orthorhombic FeCoB2 in Pmc21, double counting: fixed, kelvin: 600
functional: r2SCAN+DMFT at 600 K with a fixed double counting
magnetic ions' share of the states at the poorer edge of the gap by DMFT, taken as 0 if there is no gap or a wide band sets it: 0.00 %

hexagonal Fe6Ga2B in P-62m
functional: PBEsol+DMFT at 600 K with a fixed double counting
magnetic ions' share of the states at the poorer edge of the gap by DMFT, taken as 0 if there is no gap or a wide band sets it: 0.00 %

cubic Mn2NbAl in Fm-3m, double counting: fixed, bands: r2scan, kelvin: 600
functional: r2SCAN+DMFT at 600 K with a fixed double counting
magnetic ions' share of the states at the poorer edge of the gap by DMFT, taken as 0 if there is no gap or a wide band sets it: 0.00 %

hexagonal MgMn2 in P63/mmc, double counting: fixed, bands: pbesol, kelvin: 600
functional: PBEsol+DMFT at 600 K with a fixed double counting
magnetic ions' share of the states at the poorer edge of the gap by DMFT, taken as 0 if there is no gap or a wide band sets it: 0.00 %

orthorhombic YCo2Cu3 in Pmma, u: 7.8, j: 0.93, double counting: fixed, bands: r2scan, kelvin: 600
functional: r2SCAN+DMFT at 600 K with U = 7.8 eV, J = 0.93 eV and a fixed double counting
magnetic ions' share of the states at the poorer edge of the gap by DMFT, taken as 0 if there is no gap or a wide band sets it: 0.00 %

hexagonal Co2GaGe in P-6m2, double counting: fixed, bands: pbesol, kelvin: 600
functional: PBEsol+DMFT at 600 K with a fixed double counting
magnetic ions' share of the states at the poorer edge of the gap by DMFT, taken as 0 if there is no gap or a wide band sets it: 0.00 %

cubic NbMnSb in F-43m, double counting: fixed, bands: pbesol, kelvin: 600
functional: PBEsol+DMFT at 600 K with a fixed double counting
magnetic ions' share of the states at the poorer edge of the gap by DMFT, taken as 0 if there is no gap or a wide band sets it: 0.00 %

tetragonal VSb2 in I4/mcm, double counting: fixed, bands: pbesol, kelvin: 600
functional: PBEsol+DMFT at 600 K with a fixed double counting
magnetic ions' share of the states at the poorer edge of the gap by DMFT, taken as 0 if there is no gap or a wide band sets it: 0.00 %

YFe3Al9 in C2/m
functional: r2SCAN+DMFT at 600 K with a fixed double counting
magnetic ions' share of the states at the poorer edge of the gap by DMFT, taken as 0 if there is no gap or a wide band sets it: 0.00 %

tetragonal PrMn4Al8 in I4/mmm
functional: PBEsol+DMFT at 600 K with a fixed double counting
remark: 4f levels left out; 4f moments left out
magnetic ions' share of the states at the poorer edge of the gap by DMFT, taken as 0 if there is no gap or a wide band sets it: 0.00 %
mean lasting moment of the Mn atoms by DMFT: 2.16 μB

cubic Nb3Cr3N in Fd-3m
functional: PBEsol+DMFT at 600 K with a fixed double counting
magnetic ions' share of the states at the poorer edge of the gap by DMFT, taken as 0 if there is no gap or a wide band sets it: 0.00 %

orthorhombic MoFeSi in Pnma, double counting: fixed, bands: r2scan, kelvin: 600
functional: r2SCAN+DMFT at 600 K with a fixed double counting
magnetic ions' share of the states at the poorer edge of the gap by DMFT, taken as 0 if there is no gap or a wide band sets it: 0.00 %